Computed values

Within r2SCAN meta-GGA, SrLi₂Se₂ [No. 164] is found to have a volume of the conventional unit cell of 116.0 Å³ and a number of formula units Z of 1.